{"formula": "CsNa₂BS₃", "sg": "Pmmn, #59", "xc": "r²SCAN+rVV10", "effective electron mass in the a direction [m₀]": 0.83, "electron effective mass along the c axis [m₀]": 4.6, "b-axis electron effective mass [m₀]": 4.7}
{"formula": "CuCo₄FeSe₈", "sg": "F4̄3m, #216", "xc": "r2SCAN", "average net Bader charge per Cu atom [e]": 0.44, "average net Bader charge per Co atom [e]": 0.60, "average net Bader charge per Fe atom [e]": 0.95, "average net Bader charge per Se atom [e]": -0.47}
{"formula": "non-crystalline Ge₁₆S₈₄", "xc": "r²SCAN+rVV10", "remark": "a learned potential made the glass", "clamped-ion relative permittivity": 4.41, "ε(0)": 5.24}
{"formula": "(112)-oriented NiSO₄ surface", "sg": "Cmcm, #63", "case": "top layer O, then O and O, from the bulk band edges", "xc": "r²SCAN+U", "CBM depth below vacuum [eV]": 4.6}
{"formula": "SrCu₄As₃", "sg": "P4/mmm, #123", "xc": "r2SCAN", "principal EFG component Vzz at the Sr site [×10²¹ V/m²]": -0.03, "principal EFG component Vzz at the Cu site [×10²¹ V/m²]": 0.64, "quadrupole asymmetry parameter for copper": 0.07, "unsigned quadrupole coupling constant (QCC) of Cu [MHz]": 3.41, "highest ν_NQR(Cu) [MHz]": 1.71}
{"formula": "LiBiTi₂O₆", "sg": "R3, #146", "xc": "r2SCAN", "distance to the convex hull [meV/atom]": 59, "cohesive energy per atom [eV atom⁻¹]": 5.67, "density [g/cm3]": 5.91, "spin-orbit-corrected formation energy per atom [eV atom⁻¹]": -2.591}
{"formula": "Nb2PtGa3", "sg": "P63/mmc", "xc": "r2SCAN", "bulk modulus B0 [GPa]": 185}
{"formula": "Sr₂V₃O₉", "sg": "Cc, #9", "xc": "r²SCAN+U shifted to the HSE06 gap", "direct optical absorption onset E_onset at 1 μm⁻¹ [eV]": 4.03, "calculated absorption onset relative to the band gap [eV]": 0.92, "direct optical absorption onset E_onset at 10 μm⁻¹ [eV]": 4.59, "direct-transition absorption coefficient α(589 nm) [per μm]": 0.00, "ideal PCE at 0.5 μm absorber thickness (direct transitions only) [%]": 0.7}
{"formula": "Ca₅NpN₅", "sg": "C2/m, #12", "xc": "r2SCAN", "distance to the convex hull [meV/atom]": 11, "cohesive energy per atom [eV atom⁻¹]": 4.79, "density [g/cm3]": 4.77, "spin-orbit-corrected formation energy per atom [eV atom⁻¹]": -1.281}
{"formula": "NiCu16ZnGe6", "sg": "Pm", "case": "(001) surface, no spin", "xc": "r2SCAN", "E_surf [J m-2]": 1.0}
{"formula": "Mn₃GeO₄", "sg": "Pmn2₁, #31", "xc": "r²SCAN+U", "distance to the convex hull [meV/atom]": 177, "density [g/cm3]": 4.53}
{"formula": "KRhP₄O₁₂", "sg": "C2/m, #12", "xc": "HSE06", "calculated direct band gap [eV]": 4.07, "calculated band gap with SOC [eV]": 4.04}
{"formula": "La₄YS₇", "sg": "Cm, #8", "xc": "r²SCAN+rVV10", "atomic volume [A^3/atom]": 26}
{"formula": "Cs2SnGeTe4", "sg": "P21/c", "xc": "r²SCAN+rVV10", "net spin moment [μB per atom]": 0.0}
{"formula": "SrPtGe₃", "sg": "I4mm, #107", "xc": "HSE06", "atomic volume [A^3/atom]": 21}
{"formula": "KBe₅Al₄B₁₁O₂₈", "sg": "P2, #3", "xc": "r2SCAN", "formation energy from the elements [eV atom⁻¹]": -2.8}